First-principles data

compound & space group & system & method & result \\
\hline
ordered SrScIn$_{0.75}$Ga$_{0.25}$ & #107 & uniaxial [110] strain of -1% & optPBE-vdW & density of electronic states g(E) within roughly 0.4 eV on either side of the Fermi level 0.825 states/eV per atom; strain energy E$_s$ 0.600 meV atom⁻¹; axial stress under uniaxial loading (tensile positive) -0.375 GPa \\
Pd7Au2 & P-31m & neutral Pd-on-Au antisite, 27-atom cell & HSE03 & density of electronic states g(E) within roughly 0.4 eV on either side of the Fermi level 1.175 states/eV per atom \\
ScPd$_4$As$_2$ (scandium palladium arsenide) & #136 & - & HSE06 & density of electronic states g(E) within roughly 0.4 eV on either side of the Fermi level 0.414 states/eV per atom \\
Ta2TiVO8 & Cmmm & - & r2SCAN-L & density of electronic states g(E) within roughly 0.4 eV on either side of the Fermi level 0.400 states/eV per atom; spin polarization near E$_F$ 72.12 %; highest spin magnetic moment among all atomic sites 2.214 μB \\
Ta2MoCN2 & Ama2 & - & LDA & density of electronic states g(E) within roughly 0.4 eV on either side of the Fermi level 0.220 states/eV per atom \\
Ba$_4$MnZn$_3$Ge$_4$ (barium manganese zinc germanide) & #121 & - & PBEsol & density of electronic states g(E) within roughly 0.4 eV on either side of the Fermi level 0.321 states/eV per atom; spin polarization near E$_F$ 3.86 %; Voigt–Reuss–Hill shear modulus 22.98 GPa; polycrystalline Young's modulus (Hill) 55.66 GPa; C11 83.60 GPa; C12 1.79 GPa \\
Sr$_2$IrPtC$_2$ (strontium iridium platinum carbide) & #47 & - & PBEsol & density of electronic states g(E) within roughly 0.4 eV on either side of the Fermi level 0.408 states/eV per atom; highest Γ-point phonon frequency of the simulation cell 978.6 cm-1 \\
Ba$_2$CuAuO$_4$ (barium copper gold oxide) & #123 & - & r²SCAN & density of electronic states g(E) within roughly 0.4 eV on either side of the Fermi level 0.629 states/eV per atom \\